Computed values

[HSE06 hybrid DFT] K2AgVSe4 (Fddd): optical dielectric constant = 5.16, index of refraction (n) = 2.27, n_max − n_min = 0.302, below-gap reflectance = 0.151, electronic polarizability = 31.0 Å³ per formula unit
[r2SCAN meta-GGA] MgPd5Al2 (Pbam): plasma frequency ωp = 3.76 eV, vF,rms = 6.12 ×10⁵ m/s, product of electrical resistivity ρ and carrier mean free path λ = 22.9 ×10⁻¹⁶ Ω m², ωp,min = 3.29 eV, largest intraband plasma frequency = 4.41 eV, ρλ product along the best axis = 18.3 ×10⁻¹⁶ Ω m²